Computed values

- YMgAg (P-62m): DFT (PBE) crystal density 5.15 g/cc, energy relative to the most stable decomposition products -43 meV per atom, atomization energy per atom 3.04 eV atom⁻¹, density of states at the Fermi energy 0.85 per eV per atom
- H2O (I41md): a switching path (energies and Berry phases in r2SCAN+rVV10) intrinsic coercive field 60.6 MV/cm
- TlSeCN (Pbcm): r2SCAN+rVV10 static dielectric constant ε_0 17.9
- VTc (Pm-3m): r2SCAN meta-GGA crystal density 9.10 g/cc, atomization energy per atom 5.92 eV atom⁻¹, density of states at the Fermi energy 0.32 per eV per atom
- HfSn4S10 (C2/m), sheet, 2 layers: DFT-LDA (remark: doubtful: it includes the strain energy of another functional's geometry) cleaving energy 0.45 J m-2
- B1 scandium monoselenide: SCAN near-Fermi-level density of states (DOS, window half-width ≈ 0.2 eV) 0.565 states/eV per atom, mean Fermi velocity ⟨v_F⟩ 7.005 10⁵ m/s
- InGaSe2, two-dimensional crystal, bilayer, 180° twist, Se above a hollow site: SevenNet-0+D3(BJ) (machine-learned potential) binding energy per unit area between the two layers 0.290 J m-2
- LaPt2BeSi (I4mm): r2SCAN meta-GGA crystal density 10.75 g/cc, density of states at the Fermi energy 0.457 per eV per atom